Simulation summary

Cu2MnSnTe2Se2 [No. 5] / r2SCAN+rVV10 / principal EFG component Vzz at the Cu site: -1.07 ×10²¹ V/m² / Cu quadrupolar asymmetry parameter ηQ: 0.24 / Cu quadrupolar coupling constant CQ (absolute value): 5.68 MHz / highest Cu NQR frequency: 2.87 MHz / principal EFG component Vzz at the Mn site: -1.54 ×10²¹ V/m² / Mn quadrupolar asymmetry parameter ηQ: 0.83
Y4PdGa12 [No. 229], (1 1 0) face / r2SCAN / surface energy σ: 1.1 J/m2
ordered Mg0.6Zn0.4S [No. 119] / PBEsol (remark: without LO-TO splitting) / highest optical phonon frequency at Γ: 420 cm⁻¹
Cu8Si [No. 139] / r2SCAN+rVV10 / bulk modulus K: 173 GPa
Co2AuAl3 [No. 123] / r2SCAN (remark: metallic, and in good metals electrons carry most of the heat) / B/G: 2.02 / longitudinal speed of sound: 5.70 km/s / sound velocity vT (shear mode): 3.11 km/s / average sound speed v_avg: 3.47 km/s / θD: 439 K / κL,min: 1.2 W m-1 K-1
LiV4TlC42S8 [P3], double counting: fixed, bands: pbesol, kelvin: 600 / PBEsol+DMFT at 600 K with a fixed double counting / magnetic-ion share of the DMFT DOS at the gap edge where that share is smaller (0 if gapless or if a wide band sets the gap): 0.00 %
PtAu2Zn6 [No. 69] / r2SCAN / average volume per atom: 15 A^3/atom
vertical CdBr2/Mo0.25W0.75Se2 heterostructure of monolayers / r2SCAN+rVV10 / binding energy Eb: 12.7 meV Å⁻² / interlayer distance d: 3.55 Å / interface dipole barrier: -0.0400 eV
ordered HfSe1.5S0.5 [No. 164] / r2SCAN + SOC (remark: The undoped crystal's own electrons and holes change the coefficient by 10 μV/K or more up to 10¹⁹ per cm³ at 900 K, and the second set's often at heavier doping and lower temperature too. Those values hang on the gap, and on giving electrons and holes the same relaxation time. r2SCAN usually makes a gap too narrow. HSE06 gives these bands a gap of 1.05 eV) / Seebeck coefficient α at 600 K without doping: 104 μV/K / Seebeck coefficient α at 900 K without doping: 54 μV/K
Pd5B [No. 14], (0 0 1) face / r2SCAN / surface energy σ: 1.7 J/m2
Li4MnF7 [No. 2] / r2SCAN+U / closest Mn–F contact distance: 1.83 Å / closest Li–F contact distance: 1.87 Å
RbZn2(BO3)Cl2 [No. 155] / r2SCAN (remark: signs depend on the cell's orientation) / e11: -0.12 C/m² / e14: 0.02 C/m²
ordered Cd0.25Zn0.75Te [No. 215], Al dopant on a Zn site / DD-RSH-CAM (remark: further charges may be stable) / ε(+1/-1) − Ev: 2.47 eV / Ec − ε(+1/-1): 0.03 eV
HgAl2S4 [No. 227] / HSE06 / calculated Eg^dir: 2.38 eV / calculated band gap in the presence of spin-orbit coupling: 2.35 eV / density ρ: 4.65 g cm⁻³ / energy relative to competing phases: 10 meV atom⁻¹; vs experiment: density 4.68 g/cm³ (spinel, metastable high-pressure phase, X-ray density)
Co2AgCu3 [No. 123], lattice fixed to that of Pt2AgCu3 / r2SCAN / net magnetization: 0.6 Bohr magnetons per atom
Hf2Cu3Ga [No. 166] / r2SCAN+D3(BJ)-ATM / average volume per atom: 15 A^3/atom
Ba7SbS5 [Cmcm] / r2SCAN+rVV10 / 5d-projected local density of states at the Fermi level per eV per barium atom: 0.28 / 5s-projected local density of states at the Fermi level per eV per antimony atom: 0.005 / 5p-projected local density of states at the Fermi level per eV per antimony atom: 0.048 / 3p-projected local density of states at the Fermi level per eV per sulfur atom: 0.012
BaSrTi2O6 (100) [perovskite (110)] with a GaP (110) overlayer / r2SCAN+rVV10 with HSE06 band edges / valence band offset (GaP relative to BaSrTi2O6): 1.37 eV / conduction band offset (GaP relative to BaSrTi2O6): 0.28 eV
Co4Ge3Sb6Se3 [No. 148] / r2SCAN+rVV10 / bulk modulus K: 92 GPa
C6H12O4S [P21] / HSE06 / calculated energy gap: 5.3 eV
Cu2Cr3AsS8 [No. 166] / HSE06 / calculated energy gap: 0.0 eV
AgAl3As2Te2 [No. 115], CB electrons / r2SCAN + SOC (remark: The undoped crystal's own electrons and holes change the coefficient by 10 μV/K or more up to 10¹⁸ per cm³ at 900 K, and the second set's often at heavier doping and lower temperature too. Those values hang on the gap, and on giving electrons and holes the same relaxation time. r2SCAN usually makes a gap too narrow. HSE06 gives these bands a gap of 1.46 eV) / Seebeck coefficient α for a doping density of 1e+18/cm³ at 600 K: -511 μV/K / Seebeck coefficient α for a doping density of 1e+19/cm³ at 600 K: -314 μV/K / Seebeck coefficient α for a doping density of 1e+20/cm³ at 600 K: -135 μV/K / Seebeck coefficient α for a doping density of 1e+21/cm³ at 600 K: -81 μV/K
MgInGaSe4 [No. 82] / r2SCAN+rVV10 and r2SCAN / αe: 0.496 / stabilisation energy of the electron polaron: 15 meV / electron polaron mass: 0.20 m₀ / Fröhlich α (holes): 1.14 / binding energy E_pol of a hole polaron: 35 meV / hole-polaron mass m_pol: 1.3 m₀
ScFe4Ga4Al4 [No. 139] / PBEsol / minority-spin electron-phonon coupling constant λ: 0.41 / minority-spin transport electron-phonon coupling constant: 0.42
Sc2CoCuIn4 [No. 38] / r2SCAN / rigidity modulus: 38.4 GPa / Young's modulus: 100 GPa / transverse contraction ratio: 0.30 / density ρ: 7.23 g cm⁻³ / bulk modulus B: 84.0 GPa / universal anisotropic index: 2.7
AgInS2 (AIS) [No. 33], (1 1 0) face / r2SCAN / surface energy σ: 0.4 J/m2
K2TlHgBr5 [No. 36] / r2SCAN+rVV10 / Hg 5d-band center vs. VBM (occupied states): -5.93 eV / per-atom electron population of the occupied Br(4p) states: 5.6 / Br 4p-band center vs. VBM (occupied states): -1.72 eV
LaY2Ag4Sn4 [No. 71] / r2SCAN / rigidity modulus: 40.6 GPa / Young's modulus: 104 GPa / transverse contraction ratio: 0.28 / density ρ: 7.72 g cm⁻³ / bulk modulus B: 77.7 GPa / universal anisotropic index: 0.13
LaGa6Si [P4/mmm] / r2SCAN (remark: doubtful) / D(E) averaged from about 0.2 eV below to about 0.2 eV above EF: 0.353 states/eV per atom
I-42d CaGeN2(001) on P-421m BaTe3(001) / r2SCAN+rVV10 with HSE06 band edges / valence band offset (CaGeN2 relative to BaTe3): -0.95 eV / conduction band offset (CaGeN2 relative to BaTe3): 1.68 eV
LaRhPdAs2 [No. 129] / r2SCAN / per-atom electron population of the occupied Pd(4d) states: 9.3 / palladium 4d band centre (filled states only, Fermi level at zero): -3.10 eV / per-atom electron population of the occupied As(4s) states: 1.5 / arsenic 4s band centre (filled states only, Fermi level at zero): -11.65 eV / per-atom electron population of the occupied As(4p) states: 3.5 / arsenic 4p band centre (filled states only, Fermi level at zero): -3.88 eV
AuAlF6 [R-3], on the lattice of CuAlF6 / PBEsol+D3(BJ) (remark: doubtful: a missing or small moment may come from starting with too little spin, or none) / calculated energy gap: 0.0 eV